First-principles data

Task: estimate the LAK result for a two-dimensional structure of chromium disulfide (CrS2) (space group R3m) (4 monolayers).
Answer: m_e* 0.86 m₀